Task: estimate the r²SCAN result for ScAcGeO5 (space group C2/c, monoclinic).
Answer: volume 14.0 Å³ per atom

Task: estimate the r²SCAN result for TiFeBiSrO6 (space group R3, rhombohedral).
Answer: volume 12.4 Å³ per atom

Q: What does r²SCAN+rVV10 give for DyKFr2Cl6 (space group Fm-3m, cubic)?
A: The volume is 34.2 Å³ per atom.

Q: What does r²SCAN give for SnTa5 (space group Cmmm, orthorhombic)?
A: The volume is 18.4 Å³ per atom.

Task: estimate the rVV10 result for Ni2VTe6 (space group C2/m, monoclinic) (at 1.5 GPa).
Answer: volume 25.1 Å³ per atom

Task: estimate the GGA-PBEsol result for SnGe5 (space group P2_1/m, monoclinic).
Answer: volume 24.7 Å³ per atom

Task: estimate the r²SCAN+U result for CoCr3P4O16 (space group Pm, monoclinic).
Answer: volume 10.8 Å³ per atom

Q: What does PBEsol+D3(BJ) give for AgAu (space group Pmma, orthorhombic)?
A: The volume is 16.1 Å³ per atom.

Q: What does r²SCAN give for Sn5Ca (space group P-3m1, trigonal)?
A: The volume is 27.0 Å³ per atom.

Task: estimate the r²SCAN result for VNb2O6 (space group P4_2/mnm, tetragonal).
Answer: volume 11.4 Å³ per atom

Task: estimate the r²SCAN result for RuZnLaSrO6 (space group Pc, monoclinic).
Answer: volume 12.4 Å³ per atom

Task: estimate the r²SCAN result for Zn2AgPdSc4 (space group R-3m, rhombohedral).
Answer: volume 18.7 Å³ per atom